When a (112) slab of AlGaMn₂Ni₄ (P4/mmm) (terminated by AlGaMn2Ni4 over AlGaMn2Ni4) is calculated with r²SCAN, the γ_surf is 1.78 J/m2. We ran r²SCAN on the (105) surface of TiIn2 (I41/amd) and found that its γ_surf is 0.97 J/m2.